Calculated properties

According to r²SCAN+U, U3PaTl4O12 (space group Im-3m) has a U-site μ_spin magnitude (incl. SOC) of 0.86 Bohr magnetons. At the r²SCAN+rVV10 level, IBr3Cl2 (space group C2/c) shows a computed bandgap energy of 1.94 eV.